Calculated properties

compound, symmetry, functional, min. optical phonon freq. at Γ (imag. as negative) [cm^-1], directionally averaged linear coefficient of thermal expansion (CTE) at 300 K [×10⁻⁶ K⁻¹], mode-averaged Grüneisen parameter at T = 300 K, isobaric heat capacity C_p at T = 300 K [J/(mol K)], S(298.15 K) [J/(mol K)]
CuLi₂Sb, P6₃/mmc, PBEsol, 18.92, 16.37, 1.005, 92.24, 125.64